Calculated properties

- monoclinic Na3GaS3 (P2_1/c): r²SCAN hole effective mass in the Fröhlich model 2.1 m_e, Fröhlich effective mass for electrons 0.31 m_e
- wurtzstannite copper zinc tin sulfide: r²SCAN hole effective mass in the Fröhlich model 0.83 m_e, Fröhlich effective mass for electrons 0.13 m_e
- rhombohedral LiSr3NbO6 (R-3c): r²SCAN hole effective mass in the Fröhlich model 3.2 m_e, Fröhlich effective mass for electrons 1.4 m_e